{"compound": "Ge4TeSe3", "space_group": "R3m", "method": "r²SCAN+rVV10", "specific heat capacity at 300 K [kJ/(kg K)]": 0.298}
{"compound": "Ba₃Lu₄O₉", "space_group": "R3", "method": "r2SCAN", "specific heat capacity at 300 K [kJ/(kg K)]": 0.276}